According to r2SCAN, ordered Mg2Sn0.5Ge0.5 in R-3m, #166 has a conduction-band effective mass parallel to the ab plane of 0.24 mₑ and an electron effective mass along c of 0.37 mₑ.
According to r²SCAN+rVV10, MnS6F2 in C2/m, #12 has an electron mass parallel to the b-axis of 0.61 mₑ, an effective electron mass m*e (∥ [101]) of 1.1 mₑ and an electron effective mass along a direction 21° from the reciprocal axis c* of 2.9 mₑ.